Computed values

crystal; symmetry; theory; remark; magnetic moment [μB per formula unit]
MgMoO2(SeO4); P21212; r2SCAN+U; -; 0.00
KBrO₃; R3m; HSE06; -; 0.00
NaCuZrS₃; Cmcm; PBE; -; 0.00
Li₃FeAl₂O₆; C2/m; r2SCAN+U; -; 0.00
Lu₅Pt₃B; P6₃/mcm; r2SCAN; -; 0.00
Rb₇Mn₂I₁₁; P1; r2SCAN+U+rVV10; the magnetic order is undecided; 0.00
Sc₄TiIn₅; P4/mmm; r2SCAN+rVV10; other calculations of this phase find no net moment; 2.72
KNb₃O₈; Pmmn; r2SCAN+rVV10; -; 0.00
La₃Cu₂₈NbO₄₈; P1; r2SCAN+U; -; 2.00
Cu₂RuO₃; P-1; r2SCAN; -; 0.00
SnIrTeSe₆; P-31c; r2SCAN+rVV10; -; 0.00
SrTlAs; Pnma; r2SCAN+rVV10; -; 0.00
SrNiInF₇; C2/c; r2SCAN; another spin order may be lower; 2.0
TlBa₂NbO₆; Fm-3m; HSE06; -; 0.00
Mn₆FePtN₂; P4/mmm; PBE; "doubtful; another spin order may be lower"; 13.29
Ba₂YGaTe₅; P-1; r2SCAN; -; 0.00
MoGe₂P₆; P-1; r2SCAN+rVV10; -; 0.00
RaAu; Cmcm; r2SCAN; -; 0.00
MnReS4; P2/m; LDA (VWN); another spin order may be lower; 0.79
Zr₄Ir₂Co; R-3m; TM; another spin order may be lower; 1.16
WO₃; R3c; r2SCAN+U; -; 0.00
CsRh48Te8; P2/m; r2SCAN+rVV10; -; 0.00
TbAuSb₂; P4/nmm; r2SCAN; 4f moments left out; 0.00
MgNi3C; Pm-3m; HSEsol; -; 0.84
FeNi₅; P-62m; PBEsol+SOC; another spin order may be lower; 5.67
V₃Mn₃Sn₂; Pm; PBEsol; another spin order may be lower; 3.80
CaNi₄O₈; R-3m; PBE; other calculations of this phase find no net moment; 1.83
Cs₂PdC₂; P-3m1; r2SCAN+rVV10; -; 0.00
NiSn₂O₅; Pm; r2SCAN+U+rVV10; -; 0.00
L12 Pt3Fe; Pm-3m; PBE; not the ground state; 4.35
PbP₂N₄; Ama2; r2SCAN; -; 0.00
Zr₅O₆S₄; I4/mmm; HSE06; -; 0.00